tetragonal FKOPb (space group P4/nmm), (001) face / DD-RSH-CAM, with the vacuum from r²SCAN+rVV10 / surface ionisation energy (DD-RSH-CAM): 6.04 eV / surface DD-RSH-CAM electron affinity: 0.62 eV